Crystal; Symmetry; System; Method; Remark; Result
rhombohedral Zr2MnIr3; R-3m; -; r2SCAN with spin–orbit coupling; -; "anisotropy constant K 4.56 MJ/m³; magnetic anisotropy energy (MAE) 2.8 meV per magnetic atom"
orthorhombic Ba2Al3; Immm; -; DFT-r2SCAN; -; formation energy from the elements -0.20 eV/atom
cubic Ti8Ta18Mn; Im-3m; -; DFT-r2SCAN; -; "ρ 12.87 g/cm³; E_hull (compound itself excluded from the hull) 68 meV/atom; E_coh 6.76 eV/atom; density of states at the Fermi energy 1.36 per eV per atom"
Tl2HfSe3; P21/m; -; r2SCAN with spin–orbit coupling; -; "valence-band spin splitting 0.00 meV; valence-band spin-splitting coefficient α 0.00 eV Å; conduction-band spin splitting Δ_c 0.00 meV; k-linear conduction-band spin-splitting coefficient 0.00 eV Å"
ZnGe(PO4)2; C2/m; -; DFT-r2SCAN; -; "elastic constant C11 194 GPa; elastic constant C12 93.3 GPa; elastic constant C13 38.4 GPa; elastic constant C22 338 GPa; elastic constant C23 53.7 GPa; elastic constant C33 124 GPa"
monoclinic SnTaF7; P21/m; positive charge carriers (holes); HSE06 with spin–orbit coupling; -; "600 K Seebeck coefficient when doped to 1e+18 carriers per cubic centimeter 804 uV/K; 600 K Seebeck coefficient when doped to 1e+19 carriers per cubic centimeter 606 uV/K; 600 K Seebeck coefficient when doped to 1e+20 carriers per cubic centimeter 407 uV/K; 600 K Seebeck coefficient when doped to 1e+21 carriers per cubic centimeter 206 uV/K"
hexagonal Co5Ni; P-62m; -; DFT-r2SCAN; -; "volume scaling exponent of the magnetic moment 0.55; bulk modulus of elasticity 227 GPa"
tetragonal MnScN2; I41/amd; -; DFT-HSE06; -; "largest atom-resolved magnetic moment 3.34 μB; magnetization 0.00 T; magnetic energy difference ΔE = E_other − E_FM (lowest-energy other order) -87 meV per magnetic atom"
tetragonal FePtP; P4/nmm; -; SevenNet-l3i5 (machine-learned potential); without LO-TO splitting; highest phonon wavenumber at q = 0 (without LO–TO splitting) 411 cm⁻¹
spinel GeCu2O4; I41/amd; Ir substituting for Cu, 1 in 8; DFT-r2SCAN; doubtful; c-axis lattice parameter 10.56 angstrom
hexagonal Tl2S3; P63mc; carriers: both; DFT-HSE06; -; "smallest HSE06-calculated vertical energy distance from the hole band to the next band near the VB edge 0.22 eV; HSE06-calculated contrast of electron vs. hole directions 5.4; heavier-carrier mean m* from HSE06 0.88 mₑ"
orthorhombic SrVO2(SeO3)F; Pbca; F(O), site 8c at 0.05 0.02 0.37; r2SCAN with HSE06 band edges; -; "ZPL (e⁻ capture at q = +1) 2.38 eV; Franck-Condon shift d_FC for capture of an electron by a center of charge +1 0.98 eV; mean energy of the phonons coupled to electron capture by a center of charge +1 73 meV; lower limit on the Huang–Rhys factor for electron capture by a center of charge +1 13.4; classical electron capture barrier for charge state +1 0.50 eV; peak photon energy emitted if electron capture by the +1 charge state is radiative 1.40 eV"
tetragonal Sc5Ag4Ga; P4/mmm; -; DFT-r2SCAN; -; "Im ε_inter at ħω = 0.5 eV 76; Im ε_inter at ħω = 0.75 eV 21; Im ε_inter at ħω = 1 eV 16; Im ε_inter at ħω = 1.25 eV 15; Im ε_inter at ħω = 1.5 eV 14; Im ε_inter at ħω = 2 eV 9.7"
orthorhombic TlAuTe; Pbca; -; DFT-r2SCAN; -; formation energy from the elements -0.25 eV/atom
tetragonal Cs2TlMnCl6; P4/mmm; -; r2SCAN+rVV10; -; magnetic moment per atom 0.00 Bohr magnetons per atom
tetragonal Hf4FeCu; P4/mmm; -; r2SCAN with spin–orbit coupling; -; "anisotropy constant K 2.30 MJ/m³; magnetic anisotropy energy (MAE) 1.6 meV per magnetic atom"
monoclinic Zr2RhGe2; C2/m; -; DFT-r2SCAN; -; "shear modulus of elasticity 73.7 GPa; Young's modulus 191 GPa; negative ratio of transverse to axial strain 0.30; ρ 8.07 g/cm³; bulk modulus of elasticity 157 GPa; elastic anisotropy index Aᵁ 0.24"
orthorhombic Sr2Pd3P3; Immm; -; r2SCAN with spin–orbit coupling; The undoped crystal's own electrons and holes change the coefficient by 10 μV/K or more up to 10²¹ per cm³ at 300 K, up to 10²¹ at 600 K and up to 10²¹ at 900 K, and the second set's often at heavier doping and lower temperature too. Those values, of which some even have their sign reversed, hang on the overlap, and on giving electrons and holes the same relaxation time. r2SCAN can close a real gap; "intrinsic Seebeck coefficient along the c axis at 300 K 24 uV/K; intrinsic Seebeck coefficient along the c axis at 600 K 35 uV/K; intrinsic Seebeck coefficient along the c axis at 900 K 37 uV/K"
rhombohedral BaPbSn2O6; R32; -; SevenNet-l3i5 (machine-learned potential); without LO-TO splitting; highest phonon wavenumber at q = 0 (without LO–TO splitting) 684 cm⁻¹
orthorhombic Cd(NO3)2·4H2O; Fdd2; -; r2SCAN+rVV10; -; "band-gap shift per unit pressure -3.3 meV/GPa; calculated band-gap deformation potential dE_g/d ln V 0.09 eV; calculated hydrostatic deformation potential of the lowest direct gap (dE/d ln V) -0.09 eV; bulk modulus of elasticity 26.7 GPa"
BiInS2; C2/m; -; r2SCAN+rVV10; -; calculated fundamental gap including spin–orbit effects 0.00 eV
Sr2InZrO6; P21/c; -; DFT-r2SCAN; -; "shortest Zr–O bond length 2.08 angstrom; shortest In–O bond length 2.14 angstrom; shortest Sr–O bond length 2.52 angstrom"
Sc2(SeO3)3; P63/m; F on O's site, site 12i at 0.17 0.75 0.58; r2SCAN with HSE06 band edges; -; emission linewidth at 300 K for electron capture by the +1 charge state 0.85 eV
tetragonal BeAl2SnAs4; I-42m; -; DFT-HSE06; -; calculated VBM–CBM gap 1.56 eV
orthorhombic Sr2MgSnS5; Cmc21; -; DFT-r2SCAN; -; average volume per atom 24.1 A^3/atom
Na5H7S4O18; P-1; -; DFT-r2SCAN; -; "effective electron mass at 12° to the [011] direction 0.53 mₑ; effective electron mass at 25° to the [1−10] direction 0.54 mₑ; effective electron mass at 17° to the [11−1] direction 0.55 mₑ"
KGaSb; Pmmn; -; r2SCAN+rVV10; -; "Ga-4s N(E_F) per eV per Ga atom 0.15; Ga-4p N(E_F) per eV per Ga atom 0.19; Sb-5s N(E_F) per eV per Sb atom 0.027; Sb-5p N(E_F) per eV per Sb atom 0.15"
coesite (SiO2); C2/c; S on O's site, site 8f at 0.21 0.46 0.98; r2SCAN with HSE06 band edges; further charges may be stable; "ZPL (e⁻ capture at q = +1) 5.99 eV; Franck-Condon shift d_FC for capture of an electron by a center of charge +1 1.24 eV; mean energy of the phonons coupled to electron capture by a center of charge +1 81 meV; lower limit on the Huang–Rhys factor for electron capture by a center of charge +1 15.3; peak photon energy emitted if electron capture by the +1 charge state is radiative 4.75 eV"
triclinic Bi2MnInO6; P1; -; r2SCAN+U; -; "hole mass 6° off the ab-plane normal 0.88 mₑ; effective mass of holes at 7° to the a-axis 4.0 mₑ; hole effective mass at 2° from the b axis 5.1 mₑ"
MnFe5Al6; Cmmm; (132) surface; RPBE; -; ΔE_H (RPBE) -0.419 eV
orthorhombic Y2RhIrIn4; Amm2; -; DFT-r2SCAN; -; average interband ε₂ between 800 and 2500 nm 28
hexagonal Hf4InC2As; P-6m2; -; DFT-r2SCAN; metallic, and in good metals electrons carry most of the heat; "electronic thermal conductivity from the Wiedemann–Franz law at 300 K 34 W m⁻¹ K⁻¹; K/μ 1.51; speed of longitudinal sound waves 5.00 km/s; shear sound velocity 2.96 km/s; average sound velocity 3.28 km/s; Debye temperature θ_D 382 K; lower limit of lattice thermal conductivity 0.93 W m⁻¹ K⁻¹"